Calculated properties

Calculations on MgAg8Ga4 in C2/m with r2SCAN meta-GGA yield a mean Bader effective charge QB of Mg of 1.58 e, a mean Bader effective charge QB of Ag of -0.24 e and a mean Bader effective charge QB of Ga of 0.09 e.